Simulation summary

Task: estimate the PBEsol result for the (100) surface of AgInBi in Immm (4.2 Å film).
Answer: work function φ 4.56 eV

Task: estimate the r²SCAN result for the C15 ScAl$_2$(100) surface in Fd$\bar{3}$m, no. 227 (outermost layer a half-occupied layer of Sc, subsurface 2 Al).
Answer: work function φ 3.62 eV

Task: estimate the r²SCAN result for the Gd$_2$Ni$_3$Si(11$\bar{2}$2) surface in P6$_3$/mmc, no. 194.
Answer: work function φ 3.35 eV

Task: estimate the r²SCAN result for the LiAgSb(210) surface in F$\bar{4}$3m, no. 216.
Answer: work function φ 4.52 eV

Task: estimate the r²SCAN result for the La$_2$NiRh$_2$(010) surface in Cmce, no. 64 (outermost layer La, subsurface Rh).
Answer: work function φ 2.61 eV

Task: estimate the r²SCAN result for the Ni$_5$Ga$_3$(110) surface in Cmmm, no. 65 (outermost layer a half-occupied layer of NiGa, subsurface Ni).
Answer: work function φ 4.73 eV

Task: estimate the r²SCAN result for Nb substituting for Zr (next to 6 S) in a sheet of Hf3Zr2S8Te2 (1 in 4).
Answer: work function φ 5.19 eV

Task: estimate the HSE06 result for the (0001) surface of Au3AgSn3 in R-3 (11.5 Å film).
Answer: work function φ 4.34 eV

Q: What does r²SCAN give for the (20-21) surface of NaAg3Ga2 in P6/mmm?
A: The work function φ is 3.96 eV.

Task: estimate the r²SCAN result for the LiZr$_2$Co$_4$Pd$_2$In$_3$(011) surface in Immm, no. 71.
Answer: work function φ 4.03 eV

Task: estimate the r²SCAN result for the (110) surface of ScGe in Pnma.
Answer: work function φ 3.85 eV

Q: What does r²SCAN give for the DyAuIn(30$\bar{3}$2) surface in P$\bar{6}$2m, no. 189?
A: The work function φ is 3.75 eV.

Q: What does TM give for the ZrNbN(100) surface in P4/nmm, no. 129 (8.2 Å thick layer)?
A: The work function φ is 3.29 eV.

Q: What does PBEsol give for the UTi(201) surface in Pmma, no. 51?
A: The work function φ is 3.78 eV.

Task: estimate the r²SCAN result for the hafnium metal(0001) surface in P6$_3$/mmc, no. 194 (outermost layer Hf, subsurface Hf).
Answer: work function φ 4.45 eV
In experiments on Hf (β, Im-3m), the work function is 3.53 eV.

Task: estimate the SOGGA result for the InSnSb(11$\bar{2}$0) surface in P6$_3$mc, no. 186 (4.2 Å thick layer).
Answer: work function φ 4.18 eV